DFT results

| formula | symmetry | method | theoretical E_gap [eV] |
|---|---|---|---|
| monoclinic BaLaSn2N3 | C2/m, no. 12 | r2SCAN meta-GGA | 1.19 |
| Cs2MnSnSe4 | Fddd | r²SCAN+rVV10 | 1.78 |
| monoclinic CuGaSi2O6 | C2/c, no. 15 | r2SCAN meta-GGA | 1.10 |
| Pd2Cu2Sn | I4mm | HSE06 hybrid DFT | 0.00 |